LaY<sub>4</sub> (R-3m, #166); HSE06 hybrid DFT; compression modulus: 34 GPa
CaNi<sub>5</sub>Si<sub>2</sub> (Immm, #71); r2SCAN meta-GGA; compression modulus: 136 GPa
Nb<sub>3</sub>Pd (Pm-3n, #223); DFT-LDA; compression modulus: 216 GPa
AgBi<sub>3</sub>Se<sub>5</sub> (C2/m, #12); r2SCAN+rVV10; compression modulus: 45 GPa
Cu<sub>2</sub>HgSiTeS<sub>3</sub> (Cm, #8); r2SCAN meta-GGA; compression modulus: 69 GPa
CaFeOTe (P2<sub>1</sub>/m, #11); DFT (PBEsol); compression modulus: 56 GPa
HfPt<sub>2</sub> (I4/mmm, #139); SevenNet-0 (machine-learned potential); compression modulus: 188 GPa
K2Zn(CN)4 (Fd-3m); revPBE; compression modulus: 14 GPa
copper monoxide (CuO) (Pbam, #55); r2SCAN+U; compression modulus: 154 GPa
Ca<sub>2</sub>Pd<sub>3</sub>Al (R-3m, #166); MACE-MPA-0 (machine-learned potential); compression modulus: 80 GPa
CaRh2O4 (Pnma); r2SCAN+rVV10; compression modulus: 210 GPa
Ti<sub>3</sub>Mn<sub>2</sub>Rh (P4/mmm, #123); r2SCAN meta-GGA; compression modulus: 162 GPa
caesium tetraiodoferrate(III) (CsFeI<sub>4</sub>) (P2<sub>1</sub>/c, #14); r2SCAN+U+rVV10; compression modulus: 11 GPa
SrNi<sub>2</sub>P<sub>2</sub> (I4/mmm, #139); DFT (PBEsol); compression modulus: 65 GPa
Bi<sub>2</sub>NiAlO<sub>6</sub> (R3, #146); r2SCAN+U; compression modulus: 131 GPa
ordered CdTe<sub>0.5</sub>Se<sub>0.5</sub> (P-4m2, #115); r2SCAN+rVV10; compression modulus: 48 GPa
VCu<sub>4</sub>Zn<sub>5</sub> (P4/mmm, #123); r2SCAN meta-GGA; compression modulus: 131 GPa
Ni<sub>2</sub>Cu<sub>4</sub>SnBi<sub>7</sub> (Pm, #6); MACE-MPA-0 (machine-learned potential); compression modulus: 65 GPa
NiSc<sub>7</sub>Br<sub>12</sub> (R-3, #148); r2SCAN meta-GGA; compression modulus: 27 GPa
Ca<sub>3</sub>Ta<sub>2</sub>Si (P4/nmm, #129); r2SCAN meta-GGA; compression modulus: 50 GPa
Li<sub>2</sub>Zn<sub>6</sub>FeGaO<sub>8</sub>(CO<sub>3</sub>)<sub>2</sub> (Pc, #7); r2SCAN+U; compression modulus: 110 GPa
Cu<sub>2</sub>CdGeSe<sub>3</sub>S (Cm, #8); r2SCAN meta-GGA; compression modulus: 67 GPa
ScZrBi (I4/mmm); PET-OMAD-S (machine-learned potential); compression modulus: 78 GPa
Mn5Ti3O16 (Cm); r2SCAN+U; compression modulus: 146 GPa